Simulation summary

Cd5 In2 S8 in I-4m2
functional: r2SCAN+D3(BJ)-ATM
remark: doubtful: it includes the strain energy of another functional's geometry
ΔE$_{f}$: -0.8 eV atom⁻¹